According to DFT-r2SCAN, PbO₂ (C2/m, No. 12) (at 3 GPa) has a change in volume of -6.306 %.
According to DFT-r2SCAN, Ga₂Ag₂Y (I4/mmm, No. 139) (at 10 GPa) has a change in volume of -8.443 %.
According to DFT-r2SCAN, anatase HfO₂ (at 12 GPa) has a change in volume of -5.376 %.